DFT results

Task: estimate the r2SCAN result for Ac2O3 [P-3m1].
Answer: cell volume V (5 atoms) 91.70 Å³ and volume per atom 18.34 Å³

Task: estimate the r2SCAN result for MgCdZn2Se4 [P3m1, no. 156].
Answer: cell volume V 200.9 Å³ and number of atoms in the cell 8

Task: estimate the HSE06 result for Ta5Au [C2/m].
Answer: cell volume V 214.6 Å³ and number of formula units Z 2

Task: estimate the MACE-MPA-0 (machine-learned potential) result for Hf3Au6Zn2Ga [Immm, no. 71].
Answer: cell volume V (24 atoms) 431.4 Å³

Task: estimate the PBE result for LaIn3 [Pm-3m, no. 221].
Answer: cell volume V 110.2 Å³, number of atoms in the cell 4 and volume per atom 27.55 Å³

Q: What does HISS give for Fe2IrB3 [R32, no. 155]?
A: The cell volume V (hexagonal axes, 18 atoms) is 155.5 Å³ and the volume per atom is 8.641 Å³.

Task: estimate the HSE12s result for NaHgSbO4 [I-4] (remark: doubtful: it relaxed to a cell whose proportions differ from the given one's by over 8%).
Answer: cell volume V (Z = 2) 263.0 Å³ and volume per atom 18.78 Å³

Q: What does PBE give for galena (PbS) [Fm-3m]?
A: The cell volume V (Z = 4) is 215.9 Å³ and the volume per atom is 26.99 Å³.

Q: What does HSE06 give for InGa2 [I41/amd]?
A: The cell volume V (Z = 4) is 259.9 Å³.

Task: estimate the PBE result for orthorhombic nickel germanide.
Answer: cell volume V (Z = 4) 111.2 Å³

Q: What does HSE06 give for Ti2TaCN2 [Imm2]?
A: The cell volume V (Z = 2) is 119.7 Å³ and the volume per atom is 9.977 Å³.

Task: estimate the r2SCAN result for CuGe2As3 [Cc, no. 9].
Answer: cell volume V (24 atoms) 527.0 Å³

Task: estimate the HSE06+D3 result for BeTe [Pnma].
Answer: cell volume V (32 atoms) 698.2 Å³

Task: estimate the r2SCAN+rVV10 result for Ca3AsCl3 [Pm-3m, no. 221].
Answer: cell volume V 186.8 Å³ and number of atoms in the cell 7

Task: estimate the r2SCAN+U result for NiPd2O3 [R-3m, no. 166].
Answer: cell volume V (hexagonal axes, Z = 3) 211.3 Å³

Task: estimate the vdW-DF-cx result for ZrCuGa [F-43m, no. 216].
Answer: cell volume V 208.8 Å³ and number of formula units Z 4

Task: estimate the PBE result for BiPd [P63/mmc].
Answer: cell volume V (4 atoms) 93.08 Å³

Q: What does PBEsol give for LuPd4In [F-43m, no. 216]?
A: The cell volume V is 413.4 Å³, the number of atoms in the cell is 24 and the volume per atom is 17.23 Å³.

Q: What does r2SCAN give for Y2InGa2 [P4/mbm]?
A: The cell volume V is 228.8 Å³, the number of formula units Z is 2 and the volume per atom is 22.88 Å³.

Task: estimate the r2SCAN+rVV10 result for YPd2Ge2 [P4/nmm, no. 129].
Answer: cell volume V 181.3 Å³, number of formula units Z 2 and volume per atom 18.13 Å³

Q: What does HSE06 give for Mg4S2SeTe [Cm, no. 8]?
A: The cell volume V is 417.2 Å³, the number of atoms in the cell is 16 and the volume per atom is 26.08 Å³.

Q: What does r2SCAN give for TiNbC [P3m1, no. 156]?
A: The cell volume V is 40.62 Å³ and the number of atoms in the cell is 3.

Q: What does AM05 give for AgAl3 [I4/mmm]?
A: The cell volume V is 131.1 Å³, the number of atoms in the cell is 8 and the volume per atom is 16.38 Å³.

Task: estimate the HSE06 result for barium metavanadate [C222, no. 21].
Answer: cell volume V 859.1 Å³ and number of formula units Z 6

Q: What does MACE-MPA-0 (machine-learned potential) give for Co2AlSi2 [P-3m1]?
A: The cell volume V is 62.06 Å³, the number of formula units Z is 1 and the volume per atom is 12.41 Å³.

Task: estimate the HSE06 result for Ba2Ag4InSn3 [P-4m2, no. 115].
Answer: cell volume V (10 atoms) 270.1 Å³ and volume per atom 27.01 Å³

Task: estimate the PBEsol result for BaMg2InGa [Fmm2, no. 42].
Answer: cell volume V (20 atoms) 540.0 Å³

Task: estimate the r2SCAN+rVV10 result for MgZrBi2 [P4/mmm].
Answer: cell volume V 99.20 Å³ and number of formula units Z 1

Q: What does r2SCAN+rVV10 give for (C8H14N2)Br2 [P-1, no. 2]?
A: The cell volume V (Z = 1) is 252.2 Å³ and the volume per atom is 9.700 Å³.

Task: estimate the vdW-DF-cx result for AgC12 [P6/mmm, no. 191] (remark: doubtful: it relaxed to a cell whose proportions differ from the given one's by over 8%).
Answer: cell volume V 137.6 Å³ and number of atoms in the cell 13

Q: What does LAK give for pyrochlore Y2Ti2O7 [Fd-3m]?
A: The cell volume V (Z = 8) is 1053 Å³ and the volume per atom is 11.97 Å³.

Q: What does r2SCAN give for Ta4Ru3Co [I4/mmm, no. 139]?
A: The cell volume V is 248.1 Å³ and the number of formula units Z is 2.